Computed values

[r²SCAN] double perovskite Sr2ZnMoO6 (space group I4/m): density = 5.79 g/cm³, energy above the convex hull of competing phases = 3 meV atom⁻¹, cohesive energy = 5.37 eV atom⁻¹
[r²SCAN] intermetallic WRh2 (space group Pnma): density = 15.10 g/cm³, energy above the convex hull of competing phases = -16 meV atom⁻¹, cohesive energy = 6.55 eV atom⁻¹, electronic DOS g(EF) = 0.49 per eV per atom
[r²SCAN] CsKCa2As2 (cesium potassium calcium arsenide) (space group P4mm): density = 3.130 g/cm³, average nearest-neighbor distance = 3.161 Å, a = 5.158 Å, cell length c = 8.015 Å, mean As-site bond distance (CN = 4) = 2.968 Å
[r²SCAN+rVV10] Sb-Se-Ge glass (33 at.% Se and 31 at.% Ge, balance Sb) (remark: a learned potential made the glass): density = 5.35 g/cm³
[r²SCAN+rVV10] amorphous Ge8S65Te27 (remark: a learned potential made the glass): density = 3.44 g/cm³
[r²SCAN] Sr2CaTi3Pd6Sb6 (space group P3m1): density = 6.92 g/cm³, energy above the convex hull of competing phases = 4 meV atom⁻¹, cohesive energy = 4.14 eV atom⁻¹
[HSE06+D3] HfSeS4 (space group P2/m): density = 4.801 g/cm³, average nearest-neighbor distance = 2.490 Å, a = 5.965 Å, unit-cell edge length b = 3.574 Å, cell length c = 6.256 Å, conventional unit-cell parameter β = 90.21 °
[r²SCAN+rVV10] Sr5Al5Ge (strontium aluminum germanide) (space group P-6m2): density = 3.52 g/cm³, energy above the convex hull of competing phases = 27 meV atom⁻¹, cohesive energy = 3.33 eV atom⁻¹, electronic DOS g(EF) = 0.37 per eV per atom
[r²SCAN+D4] Bi2Sb2Te3 (space group R-3m): density = 7.36 g/cm³, energy above the convex hull of competing phases = 98 meV atom⁻¹, electronic DOS g(EF) = 0.034 per eV per atom
[r²SCAN] Mo3B (molybdenum boride) (space group P2/m): density = 9.55 g/cm³, energy above the convex hull of competing phases = 19 meV atom⁻¹, cohesive energy = 6.01 eV atom⁻¹, electronic DOS g(EF) = 0.54 per eV per atom
[r²SCAN+rVV10] HgBe3O4 (mercury beryllium oxide) (space group P-62c): density = 6.18 g/cm³, cohesive energy = 5.14 eV atom⁻¹, electronic DOS g(EF) = 0.033 per eV per atom
[GGA-PBEsol] Y5Ni2Sb (yttrium nickel antimonide) (space group I4/mcm): density = 6.03 g/cm³, energy above the convex hull of competing phases = 10 meV atom⁻¹, electronic DOS g(EF) = 0.87 per eV per atom